crystal  symmetry  method  result
monoclinic CsSnH3  Cm  r2SCAN+rVV10  volume of the conventional unit cell (10 atoms) 244.5 Å³; volume per atom 24.45 Å³
Cs2PtF6  P-3m1  DFT (r2SCAN)  unit cell volume 168.3 Å³; number of formula units Z 1
tetragonal SmPd5Ag2  I4/mmm  DFT (r2SCAN)  cell volume 270.7 Å³; number of atoms in the cell 16
cubic VRhSb  F-43m  DFT (r2SCAN)  unit cell volume 221.0 Å³; number of atoms in the cell 12; volume per atom 18.41 Å³
Sr4PdCuZn2  P-6m2  PET-OMat-S (machine-learned potential)  volume of the unit cell 270.5 Å³; number of atoms in the cell 8
AlTa3N6  Pna21  DFT (r2SCAN)  unit cell volume (Z = 4) 463.2 Å³
orthorhombic Ta2Nb3CN4  Amm2  PET-OMat-S (machine-learned potential)  cell volume V 223.3 Å³; number of atoms in the cell 20; volume per atom 11.16 Å³
rhombohedral Mg3MoO6  R3  OFR2  volume of the unit cell (hexagonal axes) 311.5 Å³; number of formula units Z 3
trigonal Ga3As2Sb  P3m1  RPBE  unit cell volume (6 atoms) 163.9 Å³
tetragonal CuAlSnGeAs4  I-4  DFT (r2SCAN)  cell volume (16 atoms) 375.8 Å³
tetragonal CuRh4Ti5  P4/mmm  DFT (LDA)  cell volume 140.6 Å³; number of formula units Z 1
orthorhombic BaAgS2  Cmcm  PET-MAD-S 1.6 (machine-learned potential)  unit-cell volume 425.3 Å³; number of formula units Z 4
Sn3Si5GeC3  Cm  DFT (r2SCAN)  cell volume V 438.4 Å³; number of atoms in the cell 24; volume per atom 18.27 Å³
Ba2BiZrO6  P-1  DFT (r2SCAN)  unit cell volume 157.4 Å³; number of atoms in the cell 10
NaCl-type InAs  -  vdW-DF3-opt2  unit-cell volume (8 atoms) 186.6 Å³; volume per atom 23.32 Å³
tetragonal MoMn2GaN  P4/mmm  DFT (r2SCAN)  cell volume V (Z = 1) 63.35 Å³
tetragonal GaAl2AsSb2  I-4m2  r2SCAN+D3(BJ)-ATM  cell volume 319.6 Å³; number of formula units Z 2
SrB2O4  Pbcn  DFT (r2SCAN)  unit cell volume 343.8 Å³; number of formula units Z 4; volume per atom 12.28 Å³
monoclinic NiInC  Pm  DFT (r2SCAN)  cell volume 1066 Å³; number of atoms in the cell 72
monoclinic Ca4TeSBr2  P2/m  DFT-PBEsol  volume of the conventional unit cell 210.2 Å³; number of formula units Z 1; volume per atom 26.27 Å³
cubic WRu2Al  Fm-3m  DFT (LDA)  unit cell volume (Z = 4) 219.4 Å³
monoclinic CuAl2(P2O7)2  P2_1/c  r2SCAN+U  volume of the conventional unit cell (42 atoms) 498.5 Å³; volume per atom 11.87 Å³
rhombohedral K4PuO6  R-3c  DFT (r2SCAN)  conventional cell volume (hexagonal axes, Z = 6) 1204 Å³
SnGeTe2  Cm  DFT-PBEsol  cell volume (8 atoms) 228.3 Å³; volume per atom 28.54 Å³